First-principles data

When Mg2SSe in P3m1, trigonal is calculated with r2SCAN+D3(BJ), the volume of the unit cell is 96.31 Å³ and the number of formula units Z is 1. We ran r2SCAN on MgCdTe2 in R3m and found that its volume of the conventional unit cell (hexagonal axes, 12 atoms) is 413.6 Å³.